We ran r²SCAN+rVV10 with HSE06 band edges on a N_Te center in CdZnTe2 (Cm) (site 2a: 0.68 0 0.53) and found that its ε(0/−) − Ev is 0.04 eV and its Ec − ε(0/−) is 1.79 eV.
When Nb6Cr (C2/m) (biaxially strained by +1% in the (010) plane) is calculated with GFN1-xTB (tight binding), the E_strain is 1.738 meV atom⁻¹ and the average of the two in-plane principal stresses (tension taken as positive) is 1.298 GPa.
We ran r²SCAN+rVV10 on PbThI6 (P-31c) and found that its vibrational Helmholtz energy A_vib at 50 K is 9 meV atom⁻¹, its vibrational Helmholtz energy A_vib at 100 K is -3 meV atom⁻¹, its vibrational Helmholtz energy A_vib at 200 K is -44 meV atom⁻¹, its vibrational Helmholtz energy A_vib at 298 K is -98 meV atom⁻¹, its vibrational Helmholtz energy A_vib at 600 K is -305 meV atom⁻¹ and its vibrational Helmholtz energy A_vib at 1000 K is -641 meV atom⁻¹.
When Cmcm Y3Ge4(001) on R-3m B6P(01-12) is calculated with r²SCAN+rVV10 (remark: this method failed a lab check: work of separation), the interfacial work of separation is 2.52 J m-2.
We ran PBEsol + SOC on Ir (P63/mmc) and found that its energy below which phonons contribute half of the electrical resistivity at 77 K is 17 meV.
We ran r²SCAN+rVV10 on KGdGeSe4 (P2_1) and found that its ⟨V_Bader⟩(K) is 22.1 Å³, its ⟨V_Bader⟩(Gd) is 17.8 Å³, its ⟨V_Bader⟩(Ge) is 14.6 Å³ and its ⟨V_Bader⟩(Se) is 35.9 Å³.
We ran r2SCAN meta-GGA on Ti4GeSi7 (P-1) and found that its enthalpy of formation is -0.5 eV per atom.
When RbPt2Zn3 (Cmcm) is calculated with r2SCAN meta-GGA, the bulk modulus is 68 GPa.